Computed values

tetragonal AuIn3P2Se2 (space group P-4m2) | PBEsol | cell volume V (Z = 1) 210.2 Å³
hexagonal NdCuO2 (space group P63/mmc) | r²SCAN | cell volume V (Z = 2) 137.7 Å³